Within r2SCAN+U shifted to the HSE06 gap, HgNi2TeO6 in R3 is found to have a calculated excess of the optical onset over the energy gap of 0.52 eV, a threshold energy for direct absorption of 10 per micrometer of 3.89 eV, an α at 589 nm (direct transitions only) of 0.00 per μm and a photovoltaic efficiency limit of a 0.5 μm film from direct optical transitions of 8.3 %.

orthorhombic Na₂KP in Pmmn, #59 was studied in r2SCAN+rVV10 shifted to the HSE06 gap, where its calculated excess of the optical onset over the energy gap equals 0.18 eV, its threshold energy for direct absorption of 10 per micrometer equals 2.10 eV, its α at 589 nm (direct transitions only) equals 10 per μm and its photovoltaic efficiency limit of a 0.5 μm film from direct optical transitions equals 27.0 %.

Within r2SCAN+rVV10 shifted to the HSE06 gap, KNpCl6 in R-3 is found to have a calculated excess of the optical onset over the energy gap of 0.22 eV, a threshold energy for direct absorption of 10 per micrometer of 3.56 eV, an α at 589 nm (direct transitions only) of 0.00 per μm and a photovoltaic efficiency limit of a 0.5 μm film from direct optical transitions of 5.2 %.

Within r2SCAN shifted to the HSE06 gap, Li2ScSbSe4 in P2/m is found to have a calculated excess of the optical onset over the energy gap of 0.45 eV, a threshold energy for direct absorption of 10 per micrometer of 2.44 eV, an α at 589 nm (direct transitions only) of 0.25 per μm and a photovoltaic efficiency limit of a 0.5 μm film from direct optical transitions of 15.2 %.

Cs2PuO2Br4 in C2/m was studied in r2SCAN+rVV10 shifted to the HSE06 gap, where its calculated excess of the optical onset over the energy gap equals 0.19 eV, its threshold energy for direct absorption of 10 per micrometer equals 2.63 eV, its α at 589 nm (direct transitions only) equals 0.17 per μm and its photovoltaic efficiency limit of a 0.5 μm film from direct optical transitions equals 17.5 %.

hexagonal Cr₃RbSe₃ in P6₃/m, #176 was studied in r2SCAN shifted to the HSE06 gap, where its calculated excess of the optical onset over the energy gap equals 0.01 eV, its threshold energy for direct absorption of 10 per micrometer equals 1.81 eV, its α at 589 nm (direct transitions only) equals 15 per μm and its photovoltaic efficiency limit of a 0.5 μm film from direct optical transitions equals 29.3 %.

Within r2SCAN+rVV10 shifted to the HSE06 gap, C8H8S4 in P21/c is found to have a calculated excess of the optical onset over the energy gap of 0.00 eV, a threshold energy for direct absorption of 10 per micrometer of 2.80 eV, an α at 589 nm (direct transitions only) of 0.00 per μm and a photovoltaic efficiency limit of a 0.5 μm film from direct optical transitions of 9.7 %.

trigonal Mo₃CsO₈ in P3̄m1, #164 was studied in r2SCAN+U shifted to the HSE06 gap, where its calculated excess of the optical onset over the energy gap equals 0.18 eV, its threshold energy for direct absorption of 10 per micrometer equals 2.68 eV, its α at 589 nm (direct transitions only) equals 0.00 per μm and its photovoltaic efficiency limit of a 0.5 μm film from direct optical transitions equals 12.4 %.

Within r2SCAN+rVV10 shifted to the HSE06 gap, triclinic Rb₂(C₆HO₄Cl₂)₂(C₆H₂O₄Cl₂)·6H₂O in P1̄, #2 is found to have a calculated excess of the optical onset over the energy gap of 0.00 eV, a threshold energy for direct absorption of 10 per micrometer of 2.04 eV and a photovoltaic efficiency limit of a 0.5 μm film from direct optical transitions of 22.3 %.

Within r2SCAN+U+rVV10 shifted to the HSE06 gap, Fe2ZrI8 in C2/m is found to have a calculated excess of the optical onset over the energy gap of 0.12 eV, a threshold energy for direct absorption of 10 per micrometer of 2.87 eV, an α at 589 nm (direct transitions only) of 0.00 per μm and a photovoltaic efficiency limit of a 0.5 μm film from direct optical transitions of 12.7 %.

tetragonal In₅CuSe₄S₄ in P4̄2m, #111 was studied in r2SCAN+rVV10 shifted to the HSE06 gap, where its calculated excess of the optical onset over the energy gap equals 0.04 eV, its threshold energy for direct absorption of 10 per micrometer equals 2.78 eV, its α at 589 nm (direct transitions only) equals 4.4 per μm and its photovoltaic efficiency limit of a 0.5 μm film from direct optical transitions equals 31.8 %.

Within r2SCAN shifted to the HSE06 gap, tetragonal IrRb₃O₄ in I4/mmm, #139 is found to have a calculated excess of the optical onset over the energy gap of 0.20 eV, a threshold energy for direct absorption of 10 per micrometer of 2.77 eV, an α at 589 nm (direct transitions only) of 1.0 per μm and a photovoltaic efficiency limit of a 0.5 μm film from direct optical transitions of 12.5 %.